Simulation summary

r2SCAN meta-GGA run on GaRu3V2 in P4/mmm, #123 finished: G = 117 GPa, Young's modulus = 303 GPa, Poisson ratio = 0.30, density ρ = 9.83 g/cm³, bulk modulus = 249 GPa, elastic anisotropy (universal index) = 0.05
r2SCAN meta-GGA run on Ti2GaC in R-3m finished: G = 105 GPa, Young's modulus = 255 GPa, Poisson ratio = 0.21, density ρ = 5.42 g/cm³, bulk modulus = 147 GPa, elastic anisotropy (universal index) = 0.48
r2SCAN meta-GGA run on neodymium magnesium titanate (Nd2MgTiO6) in P21/c, #14 finished: G = 92.5 GPa, Young's modulus = 234 GPa, Poisson ratio = 0.27, density ρ = 6.36 g/cm³, bulk modulus = 165 GPa, elastic anisotropy (universal index) = 0.17
r2SCAN meta-GGA run on Ca2MnO6Ru in P21/c, #14 finished: G = 89 GPa, Young's modulus = 228 GPa
r2SCAN meta-GGA run on As2CaCo2 in I4/mmm, #139 finished: G = 57.6 GPa, Young's modulus = 143 GPa, Poisson ratio = 0.24, density ρ = 6.31 g/cm³, bulk modulus = 89.9 GPa, elastic anisotropy (universal index) = 0.39
r2SCAN meta-GGA run on D019 Mg0.25Cd0.75 finished: G = 16.1 GPa, Young's modulus = 44.0 GPa, Poisson ratio = 0.36, density ρ = 7.14 g/cm³, bulk modulus = 53.6 GPa, elastic anisotropy (universal index) = 0.37 [measured: shear modulus = 11 GPa (Voigt average from measured stiffnesses), bulk modulus = 40.1 GPa (Voigt average from measured stiffnesses)]
r2SCAN meta-GGA run on DyNiSn in P-62m, #189 finished: G = 59.2 GPa, Young's modulus = 149 GPa, Poisson ratio = 0.26, density ρ = 9.58 g/cm³, bulk modulus = 104 GPa, elastic anisotropy (universal index) = 0.29
r²SCAN+rVV10 run on CsLaTe3Zn in Cmcm, #63 finished: G = 10.8 GPa, Young's modulus = 27.5 GPa, Poisson ratio = 0.27, density ρ = 5.22 g/cm³, bulk modulus = 18.9 GPa, elastic anisotropy (universal index) = 3.2 [measured: density = 5.248 g/cm³ (orthorhombic, 153 K, calculated from X-ray cell)]
r2SCAN meta-GGA run on Ag4Pd5 in I4/mmm, #139 finished: G = 46.5 GPa, Young's modulus = 126 GPa, Poisson ratio = 0.35, density ρ = 11.2 g/cm³, bulk modulus = 144 GPa, elastic anisotropy (universal index) = 1.3
r2SCAN meta-GGA run on Ag4Ge2Sr3 in C2/m, #12 finished: G = 20.2 GPa, Young's modulus = 52.9 GPa, Poisson ratio = 0.31, density ρ = 5.90 g/cm³, bulk modulus = 44.1 GPa, elastic anisotropy (universal index) = 0.56
r2SCAN meta-GGA run on barium zinc diphosphate (BaZnP2O7) in P-1, #2 finished: G = 33 GPa, Young's modulus = 83 GPa
r2SCAN meta-GGA run on AuCa4InN2 in Amm2, #38 finished: G = 25.4 GPa, Young's modulus = 65.8 GPa, Poisson ratio = 0.30, density ρ = 4.95 g/cm³, bulk modulus = 53.0 GPa, elastic anisotropy (universal index) = 1.4
r²SCAN+rVV10 run on BaY2Mo4O16 in C2/c finished: G = 34 GPa, Young's modulus = 87 GPa
r²SCAN+rVV10 run on ordered ZnTe0.5Se0.5 in R3m, #160 finished: G = 27 GPa, Young's modulus = 70 GPa
r2SCAN meta-GGA run on CaMgSn6 in P4/mmm, #123 finished: G = 13.9 GPa, Young's modulus = 38.1 GPa, Poisson ratio = 0.37, density ρ = 6.17 g/cm³, bulk modulus = 49.5 GPa, elastic anisotropy (universal index) = 0.26
r2SCAN meta-GGA run on Ni2P2SrY in P-3m1, #164 finished: G = 55.5 GPa, Young's modulus = 142 GPa, Poisson ratio = 0.27, density ρ = 5.39 g/cm³, bulk modulus = 103 GPa, elastic anisotropy (universal index) = 0.12
r2SCAN meta-GGA run on Ba4Nb3O10 in I4/mmm, #139 finished: G = 74 GPa, Young's modulus = 190 GPa
r2SCAN meta-GGA run on Co2PdSb2 in Immm, #71 finished: G = 26 GPa, Young's modulus = 70 GPa
r²SCAN+rVV10 run on Au2Se in P4/nmm, #129 finished: G = 13.1 GPa, Young's modulus = 34.9 GPa, Poisson ratio = 0.33, density ρ = 10.9 g/cm³, bulk modulus = 29.5 GPa, elastic anisotropy (universal index) = 4.7
r²SCAN+rVV10 run on Se4TaV in C2/m, #12 finished: G = 26.1 GPa, Young's modulus = 63.6 GPa, Poisson ratio = 0.22, density ρ = 6.94 g/cm³, bulk modulus = 32.2 GPa, elastic anisotropy (universal index) = 2.7
r2SCAN meta-GGA run on Sc2Mg3Al3 in Pm finished: G = 33.0 GPa, Young's modulus = 84.7 GPa, Poisson ratio = 0.28, density ρ = 2.59 g/cm³, bulk modulus = 65.4 GPa, elastic anisotropy (universal index) = 1.6
r2SCAN meta-GGA run on Ag5CuY6 in Immm, #71 finished: G = 30.3 GPa, Young's modulus = 79.7 GPa, Poisson ratio = 0.32, density ρ = 6.74 g/cm³, bulk modulus = 72.5 GPa, elastic anisotropy (universal index) = 0.10
r2SCAN meta-GGA run on LaMgZr2 in P4mm, #99 finished: G = 27.0 GPa, Young's modulus = 69.3 GPa, Poisson ratio = 0.28, density ρ = 5.45 g/cm³, bulk modulus = 53.0 GPa, elastic anisotropy (universal index) = 1.2
r2SCAN meta-GGA run on Ag8Au in I4/mmm, #139 finished: G = 29.8 GPa, Young's modulus = 82.0 GPa, Poisson ratio = 0.37, density ρ = 11.3 g/cm³, bulk modulus = 109 GPa, elastic anisotropy (universal index) = 1.3